LaCo2Zn3 (space group Pmma) / r²SCAN / energy above the convex hull 134 meV atom⁻¹ / atomization energy per atom 3.09 eV/atom / DOS at the Fermi level 0.48 per eV per atom / bare Sommerfeld coefficient 6.78 mJ/(mol K²) / density 7.57 g/cc
monoclinic tricobalt tetraselenide (Co3Se4) (space group C2/m) / r²SCAN / energy above the convex hull 36 meV atom⁻¹ / atomization energy per atom 3.77 eV/atom / DOS at the Fermi level 0.10 per eV per atom / bare Sommerfeld coefficient 1.75 mJ/(mol K²) / density 6.93 g/cc [experimental value: Co3Se4 (bornhardtite, Fd-3m): density = 6.17 g/cm³]
hexagonal Zr3NiCu2Al3 (space group P-62m) / r²SCAN / energy above the convex hull 0.0 meV atom⁻¹ / atomization energy per atom 5.05 eV/atom / DOS at the Fermi level 0.45 per eV per atom / bare Sommerfeld coefficient 9.63 mJ/(mol K²) / density 6.13 g/cc
FrZn2F6 (space group P-31m) / r²SCAN / energy above the convex hull 21 meV atom⁻¹ / DOS at the Fermi level 0.48 per eV per atom / bare Sommerfeld coefficient 10.17 mJ/(mol K²) / density 4.74 g/cc / formation enthalpy with spin-orbit coupling -2.397 eV/atom
orthorhombic La5NiTe2 (space group Pbam) / r2SCAN+rVV10 / energy above the convex hull 18 meV atom⁻¹ / atomization energy per atom 4.87 eV/atom / DOS at the Fermi level 0.96 per eV per atom / bare Sommerfeld coefficient 18.08 mJ/(mol K²) / density 6.92 g/cc / formation enthalpy with spin-orbit coupling -0.981 eV/atom
cubic Zr6Co16Al7 (space group Fm-3m) / r²SCAN / energy above the convex hull 93 meV atom⁻¹ / atomization energy per atom 5.02 eV/atom / DOS at the Fermi level 0.69 per eV per atom / bare Sommerfeld coefficient 47.3 mJ/(mol K²) / density 7.00 g/cc
tetragonal Sr2Pd4Sn3Sb (space group P-4m2) / r²SCAN / energy above the convex hull 25 meV atom⁻¹ / atomization energy per atom 3.99 eV/atom / DOS at the Fermi level 0.45 per eV per atom / bare Sommerfeld coefficient 10.5 mJ/(mol K²) / density 7.64 g/cc / formation enthalpy with spin-orbit coupling -0.751 eV/atom
tetragonal CsRuRhP2 (space group I-4m2) / r²SCAN / energy above the convex hull 0.0 meV atom⁻¹ / atomization energy per atom 4.69 eV/atom / DOS at the Fermi level 0.28 per eV per atom / bare Sommerfeld coefficient 3.25 mJ/(mol K²) / density 5.85 g/cc
tetragonal Y5ZrCu4 (space group P4/mmm) / r²SCAN / energy above the convex hull 51 meV atom⁻¹ / atomization energy per atom 4.33 eV/atom / DOS at the Fermi level 0.64 per eV per atom / bare Sommerfeld coefficient 15.0 mJ/(mol K²) / density 5.93 g/cc
NbV5W6 (space group Immm) / r²SCAN / energy above the convex hull 43 meV atom⁻¹ / atomization energy per atom 6.52 eV/atom / DOS at the Fermi level 0.79 per eV per atom / bare Sommerfeld coefficient 22.4 mJ/(mol K²) / density 13.54 g/cc / formation enthalpy with spin-orbit coupling -0.037 eV/atom
orthorhombic Sr2NiSn6 (space group Amm2) / r²SCAN / energy above the convex hull 46 meV atom⁻¹ / atomization energy per atom 3.49 eV/atom / DOS at the Fermi level 0.39 per eV per atom / bare Sommerfeld coefficient 8.37 mJ/(mol K²) / density 6.22 g/cc / formation enthalpy with spin-orbit coupling -0.404 eV/atom
orthorhombic ordered Hf1.5Zr0.5Co (space group Pmc21) / r²SCAN / energy above the convex hull 68 meV atom⁻¹ / atomization energy per atom 5.92 eV/atom / DOS at the Fermi level 0.76 per eV per atom / bare Sommerfeld coefficient 5.37 mJ/(mol K²) / density 11.4 g/cc / formation enthalpy with spin-orbit coupling -0.222 eV/atom
tetragonal FeAuZn (space group P4/nmm) / r²SCAN / energy above the convex hull 89 meV atom⁻¹ / atomization energy per atom 3.25 eV/atom / DOS at the Fermi level 0.37 per eV per atom / bare Sommerfeld coefficient 2.58 mJ/(mol K²) / density 12.21 g/cc / formation enthalpy with spin-orbit coupling -0.067 eV/atom
Sc3RuRh2Ge3 (space group Amm2) / r²SCAN / energy above the convex hull 3 meV atom⁻¹ / atomization energy per atom 5.53 eV/atom / DOS at the Fermi level 0.36 per eV per atom / bare Sommerfeld coefficient 7.74 mJ/(mol K²) / density 7.45 g/cc
Ba3Sn2Bi2 (space group C2/m) / r2SCAN+rVV10 / energy above the convex hull 117 meV atom⁻¹ / atomization energy per atom 3.50 eV/atom / DOS at the Fermi level 0.28 per eV per atom / bare Sommerfeld coefficient 4.69 mJ/(mol K²) / density 6.45 g/cc / formation enthalpy with spin-orbit coupling -0.830 eV/atom
tetragonal Cr4Pt15Cu (space group P4/mmm) / r²SCAN / energy above the convex hull 2 meV atom⁻¹ / atomization energy per atom 5.45 eV/atom / DOS at the Fermi level 1.19 per eV per atom / bare Sommerfeld coefficient 56.0 mJ/(mol K²) / density 17.96 g/cc / formation enthalpy with spin-orbit coupling -0.281 eV/atom
tetragonal Pd14InSb (space group P4/mmm) / r²SCAN / energy above the convex hull 13 meV atom⁻¹ / atomization energy per atom 4.13 eV/atom / DOS at the Fermi level 0.88 per eV per atom / bare Sommerfeld coefficient 33.3 mJ/(mol K²) / density 11.59 g/cc / formation enthalpy with spin-orbit coupling -0.235 eV/atom
monoclinic Ni8Pt2Cu (space group C2/m) / r²SCAN / energy above the convex hull 49 meV atom⁻¹ / atomization energy per atom 4.79 eV/atom / DOS at the Fermi level 0.99 per eV per atom / bare Sommerfeld coefficient 25.7 mJ/(mol K²) / density 12.01 g/cc / formation enthalpy with spin-orbit coupling -0.023 eV/atom
tetragonal TiV2 (space group I4/mmm) / r²SCAN / energy above the convex hull 0.0 meV atom⁻¹ / atomization energy per atom 4.69 eV/atom / DOS at the Fermi level 1.02 per eV per atom / bare Sommerfeld coefficient 7.17 mJ/(mol K²) / density 5.38 g/cc
Y2GaSe (space group Cmcm) / r²SCAN / energy above the convex hull 0.0 meV atom⁻¹ / atomization energy per atom 4.84 eV/atom / DOS at the Fermi level 0.39 per eV per atom / bare Sommerfeld coefficient 3.64 mJ/(mol K²) / density 5.68 g/cc
orthorhombic KBaHg4 (space group Imm2) / r²SCAN / energy above the convex hull 7 meV atom⁻¹ / atomization energy per atom 1.22 eV/atom / DOS at the Fermi level 0.66 per eV per atom / bare Sommerfeld coefficient 9.36 mJ/(mol K²) / density 8.68 g/cc / formation enthalpy with spin-orbit coupling -0.467 eV/atom
orthorhombic Ca2Cu2Sn (space group Immm) / r²SCAN / energy above the convex hull 71 meV atom⁻¹ / atomization energy per atom 3.43 eV/atom / DOS at the Fermi level 0.29 per eV per atom / bare Sommerfeld coefficient 3.40 mJ/(mol K²) / density 4.95 g/cc / formation enthalpy with spin-orbit coupling -0.389 eV/atom
tetragonal Y5RhAg4 (space group P4/mmm) / r²SCAN / energy above the convex hull 8 meV atom⁻¹ / atomization energy per atom 4.18 eV/atom / DOS at the Fermi level 0.63 per eV per atom / bare Sommerfeld coefficient 14.7 mJ/(mol K²) / density 7.07 g/cc
monoclinic Zr2FeGe2 (space group C2/m) / r²SCAN / energy above the convex hull 37 meV atom⁻¹ / atomization energy per atom 5.44 eV/atom / DOS at the Fermi level 0.41 per eV per atom / bare Sommerfeld coefficient 4.85 mJ/(mol K²) / density 7.37 g/cc